First-principles data

With r²SCAN, we obtain for tetragonal LaYRh2 [P4/mmm, no. 123] a distance between the nearest yttrium and rhodium atoms of 2.96 Å and a distance between the nearest lanthanum and rhodium atoms of 3.10 Å. Calculations on tetragonal MgZnGeSe4 [I-4, no. 82] with DSH yield a calculated bandgap energy of 3.44 eV. With r2SCAN with HSE06's shift, we obtain for Al0.82Hf0.18O0.862N0.485 glass (remark: a learned potential made the glass) a calculated Tauc gap of 4.497 eV and a n (λ = 633 nm) of 1.950. Calculations on Y3GaO6 [Cmc21] with Boltzmann equation in r2SCAN+rVV10 yield an off-diagonal fraction κ_OD/κ_L at room temperature (BTE, r2SCAN) of 6.52 %, a κ_L,max/κ_L,min (r2SCAN+vdW, 300 K) of 1.6, a lattice thermal conductivity along the least conductive direction at room temperature (dispersion-corrected r2SCAN) of 5.22 W/mK, a mean relative phonon linewidth at room temperature (dispersion-corrected r2SCAN) of 1.6 % and a r2SCAN BTE lattice thermal conductivity at room temperature, averaged over x, y and z of 6.69 W/mK. Calculations on rhombohedral B5Bi2As2Sb [R3m, no. 160] (-1% biaxial strain in the (0001) plane) with r²SCAN (remark: without LO-TO splitting) yield a highest phonon wavenumber at q = 0 (without LO–TO splitting) of 674 cm^-1. Calculations on alpha-tin monosulfide [Pnma, no. 62] (-2.25% uniaxial strain along [010]) with GGA-PBEsol yield a lowest zone-center optical phonon frequency (negative if imaginary) of 38.66 cm^-1. With r²SCAN, we obtain for TiAuZn [P-62m] a ⟨V_Bader⟩(Ti) of 11.1 Å³, a ⟨V_Bader⟩(Au) of 22.9 Å³ and a ⟨V_Bader⟩(Zn) of 14.3 Å³. With r2SCAN+rVV10, we obtain for tetragonal BaGeP2 [I-42d, no. 122] (at 300 K) a cubic anharmonic force as a percentage of the harmonic force at classical thermal displacements of 19, a four-phonon share of heat-carrying phonon scattering in per cent of 14 and a percent of lattice heat conduction due to interband phonon tunneling of 8. With HSE, we obtain for tetragonal thallium metaphosphate (TlPO3) [P-42_1c, no. 114] a calculated bandgap energy of 4.52 eV. With r2SCAN+rVV10, we obtain for monoclinic ordered SnTe0.25S0.75 [Pm, no. 6] a theoretical density of 5.40 g/cm^3, an energy above the convex hull of competing phases of 33 meV/atom and a cohesive energy E_c of 3.60 eV/atom. With HSE, we obtain for a tetragonal BaMnSbF(100) slab [P4/nmm, no. 129] (BaMnSbF termination above BaMnSbF, from the bulk band edges) a surface electron affinity χ of 2.29 eV. Calculations on orthorhombic cadmium pyroniobate (Cd2Nb2O7) [Ima2, no. 46] with r2SCAN shifted to the HSE06 gap yield a n_∞ of 2.25, an ε_inf of 5.06, a 589 nm refractive index of 2.33, an optical anisotropy Δn in the long-wavelength limit of 0.038, an optical anisotropy Δn (589 nm) of 0.045 and a constringence of 20.